Task: estimate the r2SCAN result for LaTiRh2Al (I-4m2, tetragonal).
Answer: CIELAB lightness L* 77, CIELAB a* 0.00, colour coordinate b* -5 and CIELAB chroma C* 5

Q: What does r2SCAN give for Hf2N (P-3m1)?
A: The electron-phonon coupling strength is 0.59, the share of the total EPC constant due to the three lowest-frequency phonon branches is 57 %, the T_c is 2.7 K, the anisotropic T_c is 3.1 K, the McMillan superconducting critical temperature is 3.1 K and the T_c^AD is 3.1 K.

Q: What does r2SCAN give for a neutral O vacancy in La2MnAgAs2O2 (P-4m2) (site 1d at 0 0 0.5, O-rich)?
A: The formation energy of the unrelaxed defect is 5.58 eV and the net moment change is 2 μ_B.

Task: estimate the r2SCAN+U result for Na2Cu(SeO4)2 (P-1, triclinic).
Answer: n(Cu 3d) per atom summed over filled states 9.2, occupied Cu 3d band centre relative to the VBM -3.17 eV, n(Se 4p) per atom summed over filled states 1.4, occupied Se 4p band centre relative to the VBM -5.46 eV, n(O 2p) per atom summed over filled states 4.9 and occupied O 2p band centre relative to the VBM -2.42 eV

Task: estimate the r2SCAN result for Zr3Mn2Pd (P4/mmm).
Answer: DOS at E_F 0.74 per eV per atom

Task: estimate the r2SCAN, Reuss's bound, as under hydrostatic pressure result for hcp Cd (P63/mmc).
Answer: bulk modulus B 38 GPa
Experiment gives it a bulk modulus of 48.8 GPa (hexagonal, single crystal, 300 K, Reuss value from single-crystal elastic constants).

Q: What does r2SCAN+rVV10 with HSE06 band edges give for Cmc21 Bi2SiO5(100) on Cm InGa3N4(010) [wurtzite (11-20)]?
A: The band offset VBM(Bi2SiO5) − VBM(InGa3N4) is -0.88 eV.

Q: What does r2SCAN give for Ni5Pt2Si3 (Cmc21)?
A: The calculated electronic band gap E_g with SOC included is 0.00 eV.

Task: estimate the r2SCAN result for thortveitite-type Sc2Ge2O7 (C2/m).
Answer: calculated E_g 5.1 eV

Q: What does r2SCAN give for LaNi2SnSb (P4/nmm, tetragonal)?
A: The real part of the dielectric function at 633 nm is 1.7 and the imaginary permittivity ε″ at 633 nm is 15.

Q: What does r2SCAN+rVV10 give for C2H4ONF (P-1)?
A: The n(C 2p) per atom summed over filled states is 2.2, the occupied C 2p band centre relative to the VBM is -5.30 eV, the n(H 1s) per atom summed over filled states is 0.6, the occupied H 1s band centre relative to the VBM is -5.76 eV, the n(O 2p) per atom summed over filled states is 4.7 and the occupied O 2p band centre relative to the VBM is -2.42 eV.

Q: What does r2SCAN give for titanium-site hafnium (Hf_Ti) (site 2 of 3) in Ti4Pt3 (R-3, rhombohedral) (1 of 16 replaced)?
A: The electronic DOS in a window of about ±0.4 eV centered on the Fermi energy is 0.980 states/eV per atom.

Q: What does r2SCAN+D3(BJ)-ATM give for the (010) face of Mo2C (molybdenum hemicarbide) (Pnnm, orthorhombic) (film 10.4 angstroms in thickness)?
A: The surface energy σ is 3.4 J m-2.

Task: estimate the r2SCAN result for Sr2Mg2PdPtSi4 (C222, orthorhombic) (+2.25% biaxial strain parallel to (100), zero out-of-plane strain).
Answer: frequency of the lowest Γ-point optical mode (negative values denote imaginary frequencies) 66.44 cm^-1

Q: What does r2SCAN give for the (201) face of AgB3O5 (Pna2_1, orthorhombic) (remark: may be polar)?
A: The surface energy σ is 0.9 J m-2.

Task: estimate the PET-OMAD-S (machine-learned potential) result for BaSr3Ga4Si4 (P-6m2, hexagonal).
Answer: elastic stiffness c44 38.33 GPa, highest zone-center phonon frequency of the computed cell 360.4 cm^-1, mixing energy relative to SrGaSi and BaGaSi in the P-6m2 structure 4.932 meV per atom, isotropic Poisson ratio (VRH) 0.187, polycrystalline longitudinal sound velocity 4.728 km/s and transverse elastic wave velocity in the polycrystal 2.935 km/s